DFT results

L12 scandium trialuminide; PBEsol; PBEsol temperature derivative of pressure at constant volume and 300 K: 3.47 MPa/K
cubic Al₃Sb₄Zn [P4̄3m]; PBEsol; PBEsol temperature derivative of pressure at constant volume and 300 K: 0.67 MPa/K
Cu3Au-type NaPb₃; PBEsol; PBEsol temperature derivative of pressure at constant volume and 300 K: 2.72 MPa/K; adiabatic temperature rise per unit pressure at 300 K (PBEsol): 14.6 K/GPa
cubic HfMo₂Pa [Fm3̄m]; PBEsol; PBEsol temperature derivative of pressure at constant volume and 300 K: 4.54 MPa/K; absolute value of the average CLTE at 300 K, calculated with PBEsol: 9.1 10⁻⁶/K
monoclinic Rh₃Te₄ [C2/m]; PBEsol; PBEsol temperature derivative of pressure at constant volume and 300 K: 2.66 MPa/K; absolute value of the average CLTE at 300 K, calculated with PBEsol: 8.8 10⁻⁶/K
Sr2Pd2Pt2P3 [I-4m2]; PBEsol; PBEsol temperature derivative of pressure at constant volume and 300 K: 3.52 MPa/K
hexagonal B₂CaRh₃ [P6/mmm]; PBEsol; PBEsol temperature derivative of pressure at constant volume and 300 K: 5.13 MPa/K
cubic tantalum dihydride [Fm3̄m]; PBEsol; PBEsol temperature derivative of pressure at constant volume and 300 K: 3.36 MPa/K; absolute value of the average CLTE at 300 K, calculated with PBEsol: 5.8 10⁻⁶/K
trigonal B₂Hf₃N₃Sc [P3m1]; PBEsol; PBEsol temperature derivative of pressure at constant volume and 300 K: 4.61 MPa/K; absolute value of the average CLTE at 300 K, calculated with PBEsol: 6.1 10⁻⁶/K
hexagonal MoPZr [P6̄2m]; PBEsol; PBEsol temperature derivative of pressure at constant volume and 300 K: 4.10 MPa/K
tetragonal BGeLiO₄ [I4̄]; PBEsol; PBEsol temperature derivative of pressure at constant volume and 300 K: 2.11 MPa/K
rock-salt scandium bismuthide; PBEsol; PBEsol temperature derivative of pressure at constant volume and 300 K: 2.27 MPa/K; magnitude of the PBEsol isochoric thermal pressure coefficient γ_V at 300 K: 2.27 MPa/K